Simulation summary

With r2SCAN meta-GGA, we obtain for LiAg (space group No. 141) a g(EF) of 0.32 per eV per atom.
With r2SCAN meta-GGA, we obtain for Ag2In3Sn4 (space group No. 12) a g(EF) of 0.44 per eV per atom.